Calculated properties

r²SCAN with HSE06 band edges gives antisite calcium on the gallium sublattice in calcium gallate (CaGa2O4) (Pna2_1) (Wyckoff position 4a at (0.15, 0.24, 0.35), chemical potentials most favourable to the defect) a formation energy with Fermi level in mid gap of 1.87 eV.
r²SCAN with HSE06 band edges gives an interstitial hydrogen atom in lithium hexafluoroarsenate (LiAsF6) (R-3) (in the growth limit that most favours this defect) a formation energy with Fermi level in mid gap of 0.61 eV.
r²SCAN with HSE06 band edges predicts that Be on B's site in PdB2O4 (I-42d) (site 8d at 1.0 0.25 0.12, in the growth that favours it most) (remark: further charges may be stable) has a formation energy with Fermi level in mid gap of 0.96 eV.
r²SCAN with HSE06 band edges predicts that V on W's site in Sr3WN4 (Pmn21) (in the growth that favours it most) has a formation energy with Fermi level in mid gap of 1.49 eV.
r²SCAN+rVV10 with HSE06 band edges predicts that hafnium-site aluminum in hafnium tetraiodide (HfI4) (C2/c) (in the growth limit that most favours this defect) has a formation energy with Fermi level in mid gap of 1.89 eV.
r²SCAN with HSE06 band edges predicts that antisite strontium on the barium sublattice in barium strontium tungsten oxide Ba2SrWO6 (C2/m) (in the growth limit that most favours this defect) (remark: further charges may be stable) has a formation energy with Fermi level in mid gap of 0.12 eV.
r²SCAN+rVV10 with HSE06 band edges predicts that indium-site cerium in ZnInGeAs3 (Cm) (in the growth limit that most favours this defect) has a formation energy with Fermi level in mid gap of 2.46 eV.
r²SCAN with HSE06 band edges predicts that oxygen-site fluorine in indium gallium oxide InGa7O12 (P-1) (most favourable growth environment for this defect, position 2i, (x, y, z) = (0.06, 0.27, 0.04)) has a formation energy with Fermi level in mid gap of -0.79 eV.
r²SCAN with HSE06 band edges gives interstitial selenium in silver copper aluminum selenide AgCuAl2Se4 (I-42m) (in the growth limit that most favours this defect) a formation energy with Fermi level in mid gap of 1.80 eV.
r²SCAN with HSE06 band edges gives a vacancy on the oxygen sublattice in alpha-gallium oxide (R-3c) (in the growth limit that most favours this defect) (remark: further charges may be stable) a formation energy with Fermi level in mid gap of 0.24 eV.
r²SCAN with HSE06 band edges predicts that a vacancy on the zinc sublattice in zincospiroffite (Zn2Te3O8) (in the growth limit that most favours this defect) (remark: further charges may be stable) has a formation energy with Fermi level in mid gap of 1.30 eV.
r²SCAN with HSE06 band edges predicts that barium-site potassium in barium gallium oxide BaGa4O7 (Pmn2_1) (in the growth limit that most favours this defect) (remark: further charges may be stable) has a formation energy with Fermi level in mid gap of 0.91 eV.
r²SCAN+rVV10 with HSE06 band edges gives interstitial barium in Ba4SeS3 (Cmmm) (in the growth limit that most favours this defect) (remark: further charges may be stable) a formation energy with Fermi level in mid gap of 1.05 eV.
r²SCAN with HSE06 band edges predicts that a vacancy on the oxygen sublattice in cristobalite-type boron phosphate (in the growth limit that most favours this defect) (remark: further charges may be stable) has a formation energy with Fermi level in mid gap of 1.35 eV.
r²SCAN with HSE06 band edges predicts that a vacancy on the mercury sublattice in AgCuHgSiS4 (I-4) (in the growth limit that most favours this defect) (remark: further charges may be stable) has a formation energy with Fermi level in mid gap of 1.21 eV.
r²SCAN with HSE06 band edges gives a vacancy on the oxygen sublattice in corundum-type Mg4Nb2O9 (6f position, fractional coordinates 0.29, 0, 0.25, optimal growth conditions for forming this defect) (remark: further charges may be stable) a formation energy with Fermi level in mid gap of 0.50 eV.
r²SCAN with HSE06 band edges gives antisite sulfur on the tellurium sublattice in Cu2Ga2TeS3 (C2) (in the growth limit that most favours this defect) (remark: Its formation energy is below zero at every Fermi level, so either the crystal takes up this defect in bulk, or a competing phase that would limit it isn't listed) a formation energy with Fermi level in mid gap of -0.14 eV.
r²SCAN with HSE06 band edges gives Cl on O's site in LaOS (Cmce) (in the growth that favours it most) (remark: further charges may be stable) a formation energy with Fermi level in mid gap of 2.85 eV.
r²SCAN with HSE06 band edges predicts that antisite tungsten on the tin sublattice in kiddcreekite Cu6SnWS8 (in the growth limit that most favours this defect) (remark: further charges may be stable) has a formation energy with Fermi level in mid gap of 1.09 eV.
r²SCAN with HSE06 band edges predicts that interstitial tellurium in Ge(TeO3)2 (P2_1/c) (in the growth limit that most favours this defect) (remark: further charges may be stable) has a formation energy with Fermi level in mid gap of 2.76 eV.
r²SCAN+rVV10 with HSE06 band edges gives S on P's site in SrPTe3 (P21/c) (in the growth that favours it most) a formation energy with Fermi level in mid gap of 2.08 eV.
r²SCAN with HSE06 band edges gives mercury-site lithium in aktashite (Cu6Hg3As4S12) (in the growth limit that most favours this defect) a formation energy with Fermi level in mid gap of -0.45 eV.
r²SCAN with HSE06 band edges predicts that a vacancy on the bismuth sublattice in bismuth indate (BiInO3) (Pnma) (in the growth limit that most favours this defect) (remark: further charges may be stable; The perfect crystal gains by a distortion that a defect or a carrier set off in another calculation, so it is probably unstable at 0 K, and these numbers are for the undistorted form) has a formation energy with Fermi level in mid gap of 0.75 eV.
r²SCAN with HSE06 band edges predicts that barium-site cobalt in barium germanide Ba2Ge (Pnma) (4c site (0.02, 0.25, 0.17), most favorable growth conditions for this defect) (remark: further charges may be stable) has a formation energy with Fermi level in mid gap of 2.12 eV.
r²SCAN with HSE06 band edges gives sulfur-site fluorine in LaPS (Pnma) (4c site (0.01, 0.25, 0.31), most favorable growth conditions for this defect) (remark: further charges may be stable) a formation energy with Fermi level in mid gap of 0.42 eV.
r²SCAN+rVV10 with HSE06 band edges gives antisite copper on the silver sublattice in silver copper aluminum telluride AgCuAl2Te4 (I-4) (in the growth limit that most favours this defect) a formation energy with Fermi level in mid gap of -0.01 eV.
r²SCAN with HSE06 band edges gives an interstitial hydrogen atom in CaP4O11 (Cmce) (in the growth limit that most favours this defect) a formation energy with Fermi level in mid gap of 1.47 eV.
r²SCAN with HSE06 band edges predicts that gallium-site thulium in luzonite Ga3AlAs4 (P-43m) (in the growth limit that most favours this defect) has a formation energy with Fermi level in mid gap of 2.15 eV.
r²SCAN+rVV10 with HSE06 band edges predicts that As vacancy in ZnAs2O4 (P21/c) (site 4e at 0.01 0.73 0.09, in the growth that favours it most) has a formation energy with Fermi level in mid gap of 2.34 eV.
r²SCAN with HSE06 band edges gives oxygen-site nitrogen in lead titanium oxide Pb5Ti5O14 (P1) (Wyckoff position 1a at (0.8, 0.89, 0.59), chemical potentials most favourable to the defect) (remark: further charges may be stable) a formation energy with Fermi level in mid gap of 1.23 eV.
r²SCAN with HSE06 band edges predicts that sulfur-site nitrogen in enargite Cu3AsS4 (Wyckoff position 2a at (0, 0.16, 0.37), chemical potentials most favourable to the defect) (remark: further charges may be stable) has a formation energy with Fermi level in mid gap of 3.00 eV.
r²SCAN+rVV10 with HSE06 band edges gives interstitial bismuth in bismuth telluride (Bi2Te3) (C2/m) (in the growth limit that most favours this defect) (remark: further charges may be stable; From another starting structure this defect rearranged the whole cell, so a lower form exists, its energies are upper limits, and its levels may be wrong) a formation energy with Fermi level in mid gap of 0.60 eV.